PBEsol, at 300 K with vibrations gives rhombohedral Ir4Rh5Ti (space group R-3m) an atomic volume at 300 K with phonon contributions (PBEsol) of 13.90 A^3/atom.